DFT results

Pb<sub>3</sub>SnFe<sub>2</sub> (Fmm2) by DFT-r2SCAN → volume of the conventional unit cell 533.3 Å³, number of formula units Z 4
Ga4AsP3 (P-43m) by DFT-PBE → unit cell volume 175.5 Å³, number of formula units Z 1, volume per atom 21.94 Å³